Calculated properties

* Na2In2SiGe3O12 (space group P1): PBEsol compression modulus 85 GPa
* Pd7Ag (space group Fm-3m): r2SCAN compression modulus 170 GPa
* Nd2CoGe2 (space group C2/m): r2SCAN compression modulus 70 GPa
* BiBr2I (space group C2/m): r2SCAN+D3(BJ) compression modulus 12 GPa
* TiV2S4 (space group C2/m): r2SCAN compression modulus 86 GPa
* ordered Be2Si0.5Ge0.5 (space group R-3m): PET-OMAD-S (machine-learned potential) compression modulus 90 GPa
* Pt2MnAl (space group P4/mmm): r2SCAN compression modulus 188 GPa
* OsSbTe (space group P21/c): r2SCAN compression modulus 132 GPa
* Ba5In5O12 (space group P-1): r2SCAN compression modulus 100 GPa
* Ba2BiFeSe5 (space group Pnma): r2SCAN+rVV10 compression modulus 33 GPa
* HfZrMo2Si2 (space group Cm): PET-MAD-S 1.6 (machine-learned potential) compression modulus 159 GPa
* Zn2SiO4-V (space group Imma): r2SCAN compression modulus 189 GPa
* Ag2CuAsS4 (space group Pmn21): r2SCAN compression modulus 62 GPa
* Y2Ru3Zn (space group R-3m): r2SCAN compression modulus 143 GPa
* ScPd2Si2 (space group I4/mmm): r2SCAN compression modulus 148 GPa
* Cu4ZrSe4 (space group P2/m): r2SCAN compression modulus 68 GPa